First-principles data

V3GeN (space group Cmcm) (+3.6% biaxial strain in the (001) plane, other dimensions held) was studied in r2SCAN, where its mean distance to the nearest neighbour equals 2.133 Å, its shortest distance from V to its first shell of neighbours equals 1.970 Å and its longest distance from V to its first shell of neighbours equals 2.053 Å.
ordered InP0.6Sb0.4(100) surface (space group C2, monoclinic) (9.7 Å film) was studied in r2SCAN, where its mean distance to the nearest neighbour equals 2.617 Å, its distance between the film's outermost nuclei equals 9.402 Å and its shortest distance between two atoms equals 2.539 Å.
LiLa2RuO6 (lithium lanthanum ruthenium oxide) (space group C2/m, monoclinic) (-3.6% biaxial strain in the (001) plane, other dimensions held) was studied in HSE06, where its mean distance to the nearest neighbour equals 2.007 Å, its shortest distance from La to its first shell of neighbours equals 2.358 Å and its longest distance from La to its first shell of neighbours equals 2.483 Å.
Within r2SCAN, the (010) facet of Mg2ZnSi (magnesium zinc silicide) (space group Amm2, orthorhombic) (11.7 Å film) is found to have a mean distance to the nearest neighbour of 2.543 Å, a distance between the film's outermost nuclei of 9.946 Å and a shortest distance between two atoms of 2.362 Å.